| Crystal | Space group | Case | Functional | Result |
|---|---|---|---|---|
| YScSe3 | #62 | at 600 K | r²SCAN | κ_L along a 1.1 W/(m K); phonon thermal conductivity along b 0.94 W/(m K); κ_ph ∥ c 0.89 W/(m K) |
| CaNiPd3O8 | #166 | at 300 K | r2SCAN+U | κ_L along a 26 W/(m K); phonon thermal conductivity along b 26 W/(m K); κ_ph ∥ c 5.2 W/(m K) |
| SrMgTe2 | R-3m | at 300 K | r2SCAN+rVV10 | κ_L along a 2.0 W/(m K); phonon thermal conductivity along b 2.0 W/(m K); κ_ph ∥ c 2.9 W/(m K) |
| Rb2AgVSe4 | #70 | at 300 K | r2SCAN+rVV10 | κ_L along a 0.64 W/(m K); phonon thermal conductivity along b 0.32 W/(m K); κ_ph ∥ c 0.33 W/(m K) |
| KMnBi | #129 | at 300 K | r2SCAN+rVV10 | κ_L 2.7 W/(m K); phonon thermal conductivity of the isotopically pure crystal 2.7 W/(m K); lattice thermal conductivity at a grain size of 100 nm 1.7 W/(m K); phonon thermal diffusivity D_ph 2.1 mm²/s; ρc_v 1.32 MJ/(m³ K); anharmonic linewidth/frequency (heat-capacity-weighted, %) 1.3 |
| HgCd2Te3 | #9 | at 300 K | r2SCAN+rVV10 | κ_L along a 0.89 W/(m K); phonon thermal conductivity along b 0.80 W/(m K); κ_ph ∥ c 0.92 W/(m K) |
| walstromite (BaCa2Si3O9) | - | at 300 K | r²SCAN | κ_L 2.4 W/(m K); phonon thermal conductivity of the isotopically pure crystal 2.4 W/(m K); lattice thermal conductivity at a grain size of 100 nm 1.8 W/(m K); phonon thermal diffusivity D_ph 1.1 mm²/s; ρc_v 2.15 MJ/(m³ K); anharmonic linewidth/frequency (heat-capacity-weighted, %) 2.1 |
| Pr3Si2O7Cl3 | #4 | at 300 K | r²SCAN | κ_L 1.4 W/(m K); phonon thermal conductivity of the isotopically pure crystal 1.4 W/(m K); lattice thermal conductivity at a grain size of 100 nm 1.2 W/(m K); phonon thermal diffusivity D_ph 0.73 mm²/s; ρc_v 1.97 MJ/(m³ K); anharmonic linewidth/frequency (heat-capacity-weighted, %) 2.8 |
| beta-hafnium molybdate | #15 | at 600 K | r²SCAN | κ_L 1.5 W/(m K); phonon thermal conductivity of the isotopically pure crystal 1.5 W/(m K); lattice thermal conductivity at a grain size of 100 nm 1.4 W/(m K); phonon thermal diffusivity D_ph 0.53 mm²/s; ρc_v 2.90 MJ/(m³ K); anharmonic linewidth/frequency (heat-capacity-weighted, %) 5.8 |
| BaNi2(AsO4)2 | #148 | at 600 K | r2SCAN+U | κ_L 2.0 W/(m K); phonon thermal conductivity of the isotopically pure crystal 2.0 W/(m K); lattice thermal conductivity at a grain size of 100 nm 1.8 W/(m K); phonon thermal diffusivity D_ph 0.68 mm²/s; ρc_v 2.93 MJ/(m³ K); anharmonic linewidth/frequency (heat-capacity-weighted, %) 4.5 |
| Cs2LiAl3F12 | R-3m | at 300 K | r²SCAN | κ_L along a 2.4 W/(m K); phonon thermal conductivity along b 2.4 W/(m K); κ_ph ∥ c 0.94 W/(m K) |
| Sr5NbN5 | Pbcm | at 600 K | r²SCAN | κ_L 1.5 W/(m K); phonon thermal conductivity of the isotopically pure crystal 1.6 W/(m K); lattice thermal conductivity at a grain size of 100 nm 1.4 W/(m K); phonon thermal diffusivity D_ph 0.75 mm²/s; ρc_v 2.07 MJ/(m³ K); anharmonic linewidth/frequency (heat-capacity-weighted, %) 5.8 |
| CaBi2Ta2O9 | Cmc21 | at 300 K | r²SCAN | κ_L along a 0.87 W/(m K); phonon thermal conductivity along b 1.8 W/(m K); κ_ph ∥ c 1.9 W/(m K) |
| Ba2Ca2SbAsO | #107 | at 300 K | r2SCAN+rVV10 | κ_L 3.2 W/(m K); phonon thermal conductivity of the isotopically pure crystal 3.2 W/(m K); lattice thermal conductivity at a grain size of 100 nm 2.0 W/(m K); phonon thermal diffusivity D_ph 2.3 mm²/s; ρc_v 1.38 MJ/(m³ K); anharmonic linewidth/frequency (heat-capacity-weighted, %) 2.4 |
| Ba3CaFe2O9 | #194 | at 600 K | r2SCAN+U | κ_L along a 1.4 W/(m K); phonon thermal conductivity along b 1.4 W/(m K); κ_ph ∥ c 1.7 W/(m K) |
| Mn3O2F4 | #136 | at 300 K | r2SCAN+U | κ_L 8.1 W/(m K); phonon thermal conductivity of the isotopically pure crystal 8.1 W/(m K); lattice thermal conductivity at a grain size of 100 nm 6.2 W/(m K); phonon thermal diffusivity D_ph 2.8 mm²/s; ρc_v 2.86 MJ/(m³ K); anharmonic linewidth/frequency (heat-capacity-weighted, %) 1.9 |
| Cu3AsSe2S2 | #42 | at 300 K | r²SCAN | κ_L along a 4.0 W/(m K); phonon thermal conductivity along b 4.2 W/(m K); κ_ph ∥ c 3.3 W/(m K) |
| Sr2PtSnO6 | P21/c | at 300 K | r²SCAN | κ_L along a 3.8 W/(m K); phonon thermal conductivity along b 3.6 W/(m K); κ_ph ∥ c 3.9 W/(m K) |
| CaCoP2O7 | #2 | at 300 K | r2SCAN+U | κ_L along a 1.6 W/(m K); phonon thermal conductivity along b 2.1 W/(m K); κ_ph ∥ c 2.0 W/(m K) |
| Sr5Ag2O8 | #139 | at 300 K | r²SCAN | κ_L 4.5 W/(m K); phonon thermal conductivity of the isotopically pure crystal 4.5 W/(m K); lattice thermal conductivity at a grain size of 100 nm 3.3 W/(m K); phonon thermal diffusivity D_ph 1.9 mm²/s; ρc_v 2.36 MJ/(m³ K); anharmonic linewidth/frequency (heat-capacity-weighted, %) 2.8 |
| Ba2Hf3S8 | #12 | at 300 K | r2SCAN+rVV10 | κ_L along a 2.5 W/(m K); phonon thermal conductivity along b 2.5 W/(m K); κ_ph ∥ c 3.7 W/(m K) |
| magnesium tetraboride (MgB4) | #62 | at 600 K | r²SCAN | κ_L 7.1 W/(m K); phonon thermal conductivity of the isotopically pure crystal 7.5 W/(m K); lattice thermal conductivity at a grain size of 100 nm 5.9 W/(m K); phonon thermal diffusivity D_ph 1.8 mm²/s; ρc_v 3.87 MJ/(m³ K); anharmonic linewidth/frequency (heat-capacity-weighted, %) 2.3 |
| BaP10 | Cmc21 | at 300 K | r²SCAN | κ_L 2.4 W/(m K); phonon thermal conductivity of the isotopically pure crystal 2.4 W/(m K); lattice thermal conductivity at a grain size of 100 nm 2.0 W/(m K); phonon thermal diffusivity D_ph 1.6 mm²/s; ρc_v 1.53 MJ/(m³ K); anharmonic linewidth/frequency (heat-capacity-weighted, %) 1.2 |
| rutile nickel difluoride | #136 | at 600 K | r2SCAN+U | κ_L along a 6.5 W/(m K); phonon thermal conductivity along b 6.5 W/(m K); κ_ph ∥ c 11 W/(m K) |